Simulation summary

Q: What does PBEsol give for SrMgSb in I4/mmm?
A: The heat of formation is -0.8 eV/atom.

Task: estimate the r²SCAN result for Y6CP2Te3 in C2/m.
Answer: computed band gap in the presence of spin-orbit coupling 0.00 eV

Q: What does r²SCAN give for amorphous Hf0.9Mg0.1O1.38N0.35 on SiGe (remark: a learned potential made the glass; this method failed its lab check)?
A: The insulator density is 8.990 g cm⁻³ and the optical dielectric constant of the insulator is 4.645.

Task: estimate the r²SCAN result for Ir2Al2Si in P-3m1.
Answer: principal EFG component Vzz at the Al site -2.18 ×10²¹ V/m², ηQ(Al) 0.00, absolute value of the nuclear quadrupole coupling constant of aluminum 7.71 MHz, highest pure quadrupole resonance frequency of aluminum 2.31 MHz, principal EFG component Vzz at the Si site 4.88 ×10²¹ V/m² and ηQ(Si) 0.00

Task: estimate the r2SCAN+rVV10 result for amorphous SnO2–Ga2O3 (83 mol% SnO2, 17 mol% Ga2O3) (remark: a learned potential made the glass).
Answer: density 6.23 g cm⁻³

Q: What does HSE06 give for a cobalt atom occupying an iron lattice site in RuFeSi in Cmcm (doped with 12.5% cobalt) (remark: doubtful: the cell isn't fully relaxed)?
A: The DOS near EF (about ±0.4 eV) is 0.231 states/eV per atom, the spin polarization near the Fermi level is 5.91 %, the total magnetization of the cell is 24.61 Bohr magnetons and the max. atomic spin moment ms is 3.149 Bohr magnetons.

Q: What does r2SCAN+U+rVV10 give for Ni18O17(OH)2 in R-3m?
A: The net magnetic moment μ is 0.0 μ_B/atom.

Q: What does PET-OMat-S (machine-learned potential) give for ReNi2Pd2Cu3 in P4mm?
A: The heat of formation is 0.1 eV/atom.

Task: estimate the r²SCAN result for Ca2RuZn2 in Immm.
Answer: ε″ (interband, 3 eV) 9.0 and ε″ (interband, 5 eV) 2.8

Q: What does r2SCAN+rVV10 with HSE06 band edges give for orthorhombic Ca2SnO4 (010) with a tetragonal LaOF (100) overlayer?
A: The valence band discontinuity ΔEv (positive if higher in LaOF) is 0.60 eV and the conduction band discontinuity ΔEc (positive if higher in LaOF) is 2.52 eV.

Task: estimate the HISS+SOC result for Au5AgAl in P4/mmm.
Answer: computed band gap Eg 0.0 eV

Task: estimate the r2SCAN+U result for Ca2BiMnO6 in Cmc21 (T = 600 K).
Answer: phonon frequency below which 50% of the heat is carried 46 cm^-1 and phonon frequency below which 90% of the heat is carried 415 cm^-1

Task: estimate the MACE-MPA-0 (machine-learned potential) result for Sn5MgS4Te2 in P3m1 (at the lattice parameters of Cd5MgS4Te2).
Answer: softest optical mode frequency at q = 0 (negative if unstable) -25.58 cm^-1

Task: estimate the r2SCAN shifted to the HSE06 gap result for Rb2Pb3O6 in C2/m.
Answer: n∞ 2.16, ion-clamped dielectric constant 4.65, refractive index at 589 nm 2.68, long-wavelength birefringence 0.273, 589 nm birefringence 0.846 and energy at which direct absorption first reaches 1 per micrometre 2.26 eV

Task: estimate the r²SCAN result for a NaYSi4(110) slab in I-4m2.
Answer: surface energy γ 0.8 J m⁻²

Q: What does r²SCAN give for GdYScSbO7 in Imma (T = 300 K)?
A: The lattice contribution to the thermal conductivity along a within one grain of size 100 nm is 1.9 W/m-K, the grain-interior phonon thermal conductivity parallel to b at 100 nm grain size is 2.0 W/m-K and the c-axis lattice thermal conductivity of a single 100 nm grain is 1.7 W/m-K.